Computed values

PdNi3Ge2Si2 (Pm) by PET-MAD-S 1.6 (machine-learned potential) -> unit cell volume 106.9 Å³, number of atoms in the cell 8, volume per atom 13.36 Å³
trigonal hafnium titanium tungsten carbide (Hf$_{2}$TiW$_{3}$C$_{2}$) (P3m1, trigonal) by PET-OMat-S (machine-learned potential) -> unit cell volume 120.4 Å³, number of formula units Z 1, volume per atom 15.05 Å³
tetragonal palladium platinum silicide (PdPtSi) (I$\bar{4}$m2, tetragonal) by r2SCAN -> unit cell volume (Z = 2) 92.10 Å³
hexagonal rubidium erbium sulfide (RbErS$_{2}$) (P6$_{3}$/mmc, hexagonal) by PBEsol -> unit cell volume (8 atoms) 208.9 Å³, volume per atom 26.12 Å³
tetragonal cesium rubidium lithium selenide (CsRbLi$_{2}$Se$_{2}$) (P4mm, tetragonal) by PBEsol -> unit cell volume (6 atoms) 162.0 Å³, volume per atom 27.01 Å³
trigonal SSe$_{7}$Ta$_{4}$ (P3m1, trigonal) by LDA -> unit cell volume (12 atoms) 243.0 Å³, volume per atom 20.25 Å³
cubic TaCu$_{3}$ intermetallic (Pm$\bar{3}$m, cubic) by HSE12 -> unit cell volume (Z = 1) 55.42 Å³, volume per atom 13.85 Å³
zinc telluride (ZnTe) by PBEsol -> unit cell volume 221.9 Å³, number of formula units Z 4
monoclinic manganese cobalt antimonide (MnCoSb$_{4}$) (P2/m, monoclinic) by SevenNet-l3i5 (machine-learned potential) -> unit cell volume 130.1 Å³, number of atoms in the cell 6
orthorhombic I$_{2}$OSr$_{2}$ (Cmmm, orthorhombic) by PBE -> unit cell volume 318.0 Å³, number of formula units Z 2
tetragonal TaCuNiAl intermetallic (P4mm, tetragonal) by SevenNet-0 (machine-learned potential) (remark: doubtful: it relaxed to a cell whose proportions differ from the given one's by over 8%) -> unit cell volume (Z = 1) 55.64 Å³
orthorhombic Ca$_{3}$PdZn$_{2}$ intermetallic (Pnma, orthorhombic) by r2SCAN -> unit cell volume (Z = 4) 624.0 Å³, volume per atom 26.00 Å³
orthorhombic zinc manganese chromium telluride (ZnMnCrTe$_{3}$) (Imm2, orthorhombic) by r2SCAN+rVV10 -> unit cell volume (Z = 2) 354.5 Å³
rhombohedral B$_{2}$GaInN$_{4}$ (R3m, rhombohedral) by LDA -> unit cell volume (hexagonal axes) 220.9 Å³, number of formula units Z 3
rhombohedral Ge$_{5}$Si$_{3}$ (R3m, rhombohedral) by r2SCAN -> unit cell volume (hexagonal axes) 520.1 Å³, number of formula units Z 3
tetragonal iridium tin germanide (Ir$_{6}$SnGe) (I$\bar{4}$2m, tetragonal) by r2SCAN -> unit cell volume 240.8 Å³, number of formula units Z 2, volume per atom 15.05 Å³